{"compound": "Cm2O2Se", "space_group": "P-3m1", "method": "DFT (r2SCAN)", "M_tot [μB per formula unit]": 0.00}
{"compound": "rhombohedral bismuth triiodide", "system": "F at the I position (F_I), in equilibrium with the host's decomposition products", "method": "r2SCAN+rVV10 with HSE06 band edges", "formation energy for EF in the middle of the band gap [eV]": 0.62}
{"compound": "amorphous Sn0.3333O0.6667", "system": "Cu at the Sn position (Cu_Sn)", "method": "hybrid DFT (HSE06)", "remark": "this method missed its lab check; a learned potential made the glass; often inside a band", "σ of the vertical level E − EV over sites, q = -1 → -2 [eV]": 0.40}
{"compound": "Pb2CuO4H4Cl2", "space_group": "P4mm", "method": "hybrid DFT (HSE06)", "largest magnitude of the magnetisation integrated over one Cu-centred atomic sphere [μ_B]": 0.76}
{"compound": "La2RhGe2", "space_group": "C2/m", "method": "DFT (r2SCAN)", "real part of the dielectric function at 633 nm": 5.0, "imaginary part of the dielectric function at 633 nm": 16}
{"compound": "Mo2PaSrO8", "space_group": "I-4", "method": "hybrid DFT (HSE06)", "computed lowest direct bandgap [eV]": 1.42}
{"compound": "amorphous Al0.61Mg0.17B0.14Si0.08O1.455", "method": "r2SCAN+rVV10", "remark": "a learned potential made the glass", "specific heat capacity in the harmonic approximation at 100 K [J/g·K]": 0.251, "specific heat capacity in the harmonic approximation at 150 K [J/g·K]": 0.427, "specific heat capacity in the harmonic approximation at 200 K [J/g·K]": 0.581, "specific heat capacity in the harmonic approximation at 250 K [J/g·K]": 0.707, "specific heat capacity in the harmonic approximation at 300 K [J/g·K]": 0.809, "specific heat capacity in the harmonic approximation at 400 K [J/g·K]": 0.954}
{"compound": "FeLi4SbTe2O12", "space_group": "P1", "method": "r2SCAN+U", "avg. spin mag. moment per Fe (own + induced) [μ_B]": 5}